First-principles data

* W2ReSSe5 (Cm): rev-vdW-DF2 conventional cell volume (18 atoms) 358.9 Å³, volume per atom 19.94 Å³
* V (Im-3m): SevenNet-0 (machine-learned potential) volume of the conventional unit cell (2 atoms) 26.97 Å³, volume per atom 13.49 Å³
* bismuth molybdenum nitride BiMoN3 (C2/c): r2SCAN meta-GGA cell volume V 680.6 Å³, number of formula units Z 8
* Cs2HgF5 (P4/mmm): vdW-DF3-opt2 volume of the conventional unit cell 183.1 Å³, number of atoms in the cell 8, volume per atom 22.89 Å³
* tungsten nitride W2N (P6_3/mmc): r²SCAN-L cell volume V 73.72 Å³, number of atoms in the cell 6
* Th2S3-type Ti2O3: DFT (PBEsol) cell volume V (Z = 4) 177.2 Å³, volume per atom 8.860 Å³
* rubidium niobium iodide Rb2NbI6 (Fm-3m): PET-OMAD-S (machine-learned potential) conventional cell volume (36 atoms) 1411 Å³, volume per atom 39.20 Å³
* cesium bismuth fluoride CsBiF6 (R-3): SevenNet-l3i5 (machine-learned potential) volume of the conventional unit cell (hexagonal axes, 24 atoms) 494.5 Å³
* GeTiN2O (I4mm): r2SCAN meta-GGA unit-cell volume (Z = 2) 136.5 Å³, volume per atom 13.65 Å³
* sodium nickel plutonium oxide Na2NiPuO6 (P2_1/c): r²SCAN+U cell volume V 229.2 Å³, number of formula units Z 2
* intermetallic La4CoBi2 (P2_1/m): HSE06 hybrid DFT unit cell volume 448.2 Å³, number of formula units Z 2
* Cd3In (Immm): DFT (PBEsol) unit-cell volume (8 atoms) 178.2 Å³
* 2H-InAs: optB88-vdW conventional cell volume (4 atoms) 118.0 Å³
* L12 FePt3 (Pm-3m): MEAM (force field) (remark: not the ground state) volume of the conventional unit cell (Z = 1) 56.80 Å³
* IrAl16Ga8In7O48 (P1): HSE06 hybrid DFT conventional cell volume 926.4 Å³, number of atoms in the cell 80, volume per atom 11.58 Å³
* bismuth vanadium oxide BiVO4 (Cmmm): DFT (PBEsol) unit cell volume (Z = 2) 152.1 Å³